Compound, Space group, Case, Method, Remark, Result
Rb2MoCl4Br2, I4/mmm, -, r2SCAN+rVV10, -, highest spin magnetic moment among all atomic sites 1.499 μ_B
NbOsSb, F-43m, -, DFT-r2SCAN, -, bulk elastic modulus 196 GPa
ScPtGe, Pnma, -, PBEsol + spin-orbit coupling, -, temperature coefficient of resistivity at 300 K 0.35 % per K; volume resistivity at 77 K 7.1 μΩ cm; 300 K resistivity of a 8 nm line along the most conductive of the three axes 38 μΩ cm; 300 K current-weighted mean free path of conduction electrons 5.1 nm; τ_Drude (300 K) 9.6 fs; Wiedemann–Franz electronic thermal conductivity at 300 K 19 W/m·K
HfSnSe4, P2/m, -, r2SCAN+rVV10, -, elastic stiffness constant C46 1.2 GPa
HfZr2CoNi2Al3, Amm2, +1% isotropic strain within the (001) plane, optB88-vdW, -, DOS within ~0.2 eV of EF 0.713 states/eV per atom
YSc3In2N6, P2/m, -, DFT-r2SCAN, without LO-TO splitting, top zone-centre optical mode 628 cm⁻¹
Nd2TeS2, P-3m1, at 600 K, r2SCAN+rVV10, -, phonon frequency below which 50% of the heat is carried 51 cm⁻¹; phonon frequency below which 90% of the heat is carried 103 cm⁻¹
LiAgO2, P4_2/mmc, -, r2SCAN shifted to the HSE06 gap, -, computed blueshift of the absorption onset from the bandgap 0.98 eV; direct-transition absorption onset at α = 10 × 10⁴ cm⁻¹ 3.26 eV; 589 nm absorption coefficient due to k-conserving transitions 0.00 per μm; ideal solar cell efficiency for a 0.5 μm thick absorber with direct absorption only 2.4 %